Calculated properties

1. CaCuTeO₅ (C2/c): r2SCAN+U number of electrons in occupied 2p states per O atom 5.1, oxygen 2p band centre (filled states only, valence band top at zero) -2.58 eV
2. GdB2 on AlSb(001): r²SCAN areal energy density of the interface 0.55 J m-2
3. ReAg₈ (I4/mmm), using the RePt₈ cell parameters: r2SCAN+rVV10 electronic density of states near the Fermi level (within about 0.2 eV) 0.459 states/eV per atom, spin polarisation near the Fermi level -27.84 %, highest spin magnetic moment among all atomic sites 2.065 μB
4. La₃Ni₂O₇-2222 (Cmcm), 300 K: r2SCAN+U phonon thermal conductivity in the a direction inside one 100 nm grain 1.4 W/(m·K), lattice thermal conductivity along the b axis within a single 100 nm grain 1.9 W/(m·K), phonon thermal conductivity in the c direction inside one 100 nm grain 2.3 W/(m·K)
5. Au2In2TeSe3 (C2): r2SCAN+rVV10 mean atomic volume 27.7 Å³ per atom
6. Tm6SbO12 (R-3): r²SCAN (remark: 4f levels left out) N(EF) including spin-orbit coupling 0.41 per eV per atom
7. YMnSi (Pnma): r²SCAN plasma frequency 1.85 eV, √⟨v_F²⟩ 1.71 ×10⁵ m/s, electrical resistivity times electron MFP 26.5 ×10⁻¹⁶ Ω m², smallest intraband plasma frequency 1.69 eV, plasma frequency along the direction where it is highest 2.05 eV, resistivity × MFP along the best axis 21.7 ×10⁻¹⁶ Ω m²
8. Mo₂SiSe₂S₄ (P2₁/c): r²SCAN incompressibility 24 GPa
9. BaSi₂O₅ (100) (Pnma): band alignment in G0W0 (on r2SCAN's bands) E_vac − E_VBM (G0W0, lowest-energy surface) 7.15 eV, EA (G0W0, most stable surface) -0.91 eV
10. MgZn₂S₃ (Imm2), 300 K: r²SCAN phonon frequency at 50% of cumulative κ_lat (grain size 100 nm) 67 cm-1, phonon frequency at 90% of cumulative κ_lat (grain size 100 nm) 142 cm-1
11. La2NiSn3 (Pmm2): r²SCAN ε2^inter(3 eV) 12, ε2^inter(5 eV) 8.6
12. Sr3Ag4Si4 (Immm): r²SCAN Fermi-level density of states 0.41 per eV per atom